SrCuGe (P6̄m2) by r2SCAN -> spectral reflectance R(λ) at 450 nm 54 %, spectral reflectance R(λ) at 550 nm 67 %, spectral reflectance R(λ) at 633 nm 65 %, spectral reflectance R(λ) at 650 nm 64 %
AgCoAsO₄ (I4̄) by r²SCAN+U -> 4p orbital population per As atom (occupied states) 1.2, normalized first moment of the occupied As 4p projected density of states about the VBM -5.88 eV, 2p orbital population per O atom (occupied states) 5.1, normalized first moment of the occupied O 2p projected density of states about the VBM -3.72 eV
Ta₂WMoN₄ (P3m1) by PET-OMAD-S (machine-learned potential) -> lowest optical phonon frequency at Γ (imaginary shown as negative) 90.39 1/cm
La₂FeGaO₆ (P2₁/c) by r²SCAN+U -> B_0 178 GPa
Ba₈Sb₃P (Amm2) by PET-MAD-S 1.6 (machine-learned potential) -> largest normal-mode wavenumber at the simulation cell's Brillouin-zone center 168.2 1/cm
Cs₂BaPu₃O₁₂ (P1̄) by r2SCAN -> electron effective mass m* 7.00 m_e
Sc₃TiN₄ (Cmmm), neutral scandium vacancy (V_Sc) (site 2 of 2), 32-atom cell, from the pure elements by PET-OMat-S (machine-learned potential) -> formation energy 5.4 eV
NbCo₄Al₅ (P4/mmm) by r2SCAN -> Nb 4d partial density of states at the Fermi level per eV per Nb atom 0.66, Co 3d partial density of states at the Fermi level per eV per Co atom 0.42, Al 3p partial density of states at the Fermi level per eV per Al atom 0.12
InAlO₃ (R3c), -1.5% biaxial strain in the (0001) plane by SCAN+rVV10 -> harmonic average of the effective mass of holes over crystal directions 2.152 m_e, ΔE vs. the undeformed cell 8.186 meV/atom, average in-plane stress (tensile positive) -8.071 GPa
Sc₄CuC₂S (P6̄m2) by r2SCAN -> ratio of absorption cross-section to particle volume for a small sphere suspended in water at wavelengths of 400 to 700 nm 13 μm²/μm³, ratio of absorption cross-section to particle volume for a small sphere suspended in water at wavelengths of 700 to 1350 nm 4.7 μm²/μm³
K₂CaThF₈ (I4̄m2) by r2SCAN -> Th–F nearest-neighbor distance 2.35 Å, Ca–F nearest-neighbor distance 2.42 Å, K–F nearest-neighbor distance 2.62 Å
Al₂CrS₄ (Fd3̄m) by r2SCAN -> formation enthalpy -1.1 eV/atom
Ag₂MgSnS₄ (I4̄) by r2SCAN -> Fröhlich-model mass m* of valence-band holes 0.91 m_e, electron effective mass in the Fröhlich model 0.21 m_e
Y₂GeCl₂ (R3̄m), free-standing 2D crystal, 2 layers by rVV10 -> energy of cleavage 0.3 J m⁻²
Ga₂GeTe₄ (I4̄) by r²SCAN+rVV10 -> energy above hull (E_hull) 109 meV/atom, cohesive energy of the solid 3.06 eV/atom, mass per unit volume 5.20 g cm⁻³, formation enthalpy with spin-orbit coupling -0.177 eV/atom
ZnCr₂F₁₂ (P1̄) by GW (G0W0@r²SCAN) -> absolute energy difference between the majority- and minority-spin VBMs 1.77 eV, energy separation between the spin-up and spin-down conduction band minima 0.73 eV, quasiparticle weight at the valence band maximum 0.66, Z_CBM 0.66